Task: estimate the SevenNet-l3i5 (machine-learned potential) result for cubic Zr3Mo5 (space group Im-3m).
Answer: G_VRH 27.53 GPa, Young's modulus (Voigt–Reuss–Hill average) 78.59 GPa, elastic stiffness constant C11 224.9 GPa, elastic stiffness constant C12 158.2 GPa, elastic stiffness constant C44 24.22 GPa and VRH Poisson's ratio 0.427